Calculated properties

Be$_2$ZnSrF$_8$ in C2/m, monoclinic
functional: r²SCAN
distance to the next valence band: 0.31 eV

Tl$_2$Ba$_4$O$_9$C in Cm, monoclinic
functional: r²SCAN
distance to the next valence band: 0.15 eV

α-UCdO$_4$
functional: r²SCAN
distance to the next valence band: 0.30 eV

trigonal K₃Ag₂CeBr₉ in P3̄m1
functional: r²SCAN+rVV10
distance to the next valence band: 0.00 eV

PbSrTe$_2$ in P4/mmm, tetragonal
functional: r²SCAN+rVV10
distance to the next valence band: 0.49 eV

Al$_5$LiSe$_8$ in P$\bar{4}$2m, tetragonal
functional: r²SCAN+rVV10
distance to the next valence band: 0.00 eV

BaSc$_2$O$_7$B$_2$ in R32, rhombohedral
functional: r²SCAN
distance to the next valence band: 0.19 eV

In$_2$SrF$_6$ in C2/c, monoclinic
functional: r²SCAN
distance to the next valence band: 0.44 eV

PbTlRbF$_4$ in I4mm, tetragonal
functional: r²SCAN
distance to the next valence band: 0.60 eV

Ce2Te7O17Cl2 in P2/c
functional: r²SCAN
distance to the next valence band: 0.00 eV

RbSb$_2$PO$_{12}$S$_2$ in P$\bar{1}$, triclinic
functional: r²SCAN
distance to the next valence band: 0.01 eV

Tm$_2$PmLi$_3$Te$_6$ in C2/m, monoclinic
functional: r²SCAN+rVV10
distance to the next valence band: 0.00 eV